Simulation summary

Heusler LiAg2In in Fm-3m
functional: linear response in PBEsol
electron-phonon coupling λ: 0.41